Computed values

Within r2SCAN+rVV10, Pu2ICl3 (C2/m) is found to have a magnetic moment of 12.0 μB/formula unit.

half-Heusler yttrium palladium bismuthide (F-43m, cubic) was studied in DFT (r2SCAN), where its total magnetic moment equals 0.00 μB/formula unit.

Within DFT (r2SCAN), Mg3AlV8O16 (magnesium aluminum vanadium oxide) (P-4m2, tetragonal) is found to have a net moment of 5.00 μB/formula unit.

K3InBrCl3 (Pm-3m) was studied in DFT (r2SCAN), where its total magnetic moment per formula unit equals 0.00 μB.

Fe9Ir3B4 (iron iridium boride) (Pm, monoclinic) was studied in DFT (r2SCAN), where its total spin moment equals 24.27 μB/formula unit.

Rh11PdIn20Ga4Te4 (Amm2) was studied in DFT (r2SCAN), where its net moment per formula unit equals 0.00 μB.

Within DFT (r2SCAN), TlCu2InTe4 (I-4) is found to have a magnetic moment of 0.00 μB per formula unit.

intermetallic Sc6Cr8Rh7Ga8 (Fm-3m, cubic) was studied in DFT (PBE) (remark: another spin order may be lower), where its total magnetic moment equals 6.21 μB per formula unit.

rock-salt HoSe (Fm-3m) was studied in DFT (r2SCAN) (remark: 4f moments left out), where its magnetic moment equals 0.00 μB/formula unit.

Na2ZnO2 (sodium zinc oxide) (P2_1/c, monoclinic) was studied in DFT (r2SCAN), where its magnetic moment equals 0.00 μB/formula unit.

NdPt2Si2 (I4/mmm) was studied in DFT (r2SCAN) (remark: doubtful: the cell isn't fully relaxed; another spin order may be lower), where its net moment per formula unit equals 3.46 μB.

TaIr (P4/mmm) was studied in DFT (PBE), where its total spin moment per formula unit equals 0.00 μB.

Within DFT (r2SCAN), Sc5Pt4Si6 (scandium platinum silicide) (Immm, orthorhombic) is found to have a magnetic moment of 0.00 μB/formula unit.

L12 NaPb3 was studied in DFT (r2SCAN), where its net moment per formula unit equals 0.00 μB.

Within r2SCAN+rVV10, PaH2Cl2 (R-3m, rhombohedral) is found to have a total magnetic moment of 1.0 μB per formula unit.

Ti3Co2NiCuIn (Pmm2) was studied in DFT (r2SCAN) (remark: the magnetic order is undecided), where its magnetic moment equals 0.00 μB per formula unit.

Within r2SCAN+rVV10, Au2UTe6 (gold uranium telluride) (Cmcm, orthorhombic) is found to have a net magnetic moment of 0.00 μB/formula unit.

Within DFT (r2SCAN), CuAu-type NiPt is found to have a total spin moment of 1.21 μB/formula unit.

Within DFT (PBEsol), CrSbF6 (R-3) (remark: another spin order may be lower) is found to have a magnetic moment of 3.00 μB/formula unit.

Within r2SCAN+rVV10, Bi3S4 (R-3m) is found to have a magnetic moment per formula unit of 0.00 μB.

Within DFT (LDA), intermetallic MnFe (Pm-3m, cubic) (remark: other calculations of this phase find no net moment) is found to have a magnetic moment per formula unit of 2.88 μB.

Within DFT (r2SCAN), intermetallic Co8Au (I4/mmm, tetragonal) is found to have a magnetic moment per formula unit of 14.71 μB.

Nb2Cu3Zn (P63/mmc) was studied in DFT (r2SCAN), where its total spin moment equals 2.26 μB per formula unit.

cubic lithium bismuthide was studied in HSEsol, where its magnetic moment per formula unit equals 0.00 μB.